First-principles data

When Cu₉O₈(O₂) in P-1, no. 2 is calculated with r2SCAN+U+rVV10, the cell volume is 385.3 Å³, the number of formula units Z is 2 and the volume per atom is 10.14 Å³.
When TiAl₂ in I4₁/amd, no. 141 is calculated with PBE, the cell volume is 382.7 Å³ and the number of atoms in the cell is 24.